Calculated properties

orthorhombic Zr3Ni6Si5 (Pmmn, orthorhombic) was studied in r2SCAN meta-GGA, where its electrons per atom (filled shells, Zr 4d) equals 3.2, its band centre from the Fermi level (filled shells, Zr 4d) equals -2.87 eV, its electrons per atom (filled shells, Ni 3d) equals 8.9, its band centre from the Fermi level (filled shells, Ni 3d) equals -2.43 eV, its electrons per atom (filled shells, Si 3p) equals 3.1 and its band centre from the Fermi level (filled shells, Si 3p) equals -3.97 eV.